Simulation summary

At the DFT-PBEsol level, ordered BaHf0.5Ti0.5RhP2 [C222, no. 21] shows a unit cell volume (20 atoms) of 412.7 Å³. According to BLYP, fluorite TiO2 has a conventional cell volume of 116.7 Å³ and a number of formula units Z of 4. According to DFT-PBEsol, Hf3NbC2N2 [P-6m2, no. 187] has a conventional cell volume (8 atoms) of 92.66 Å³. At the DFT-PBEsol level, Pb2HgO2Cl2 [C2/m, no. 12] shows a unit cell volume of 302.0 Å³ and a number of formula units Z of 2.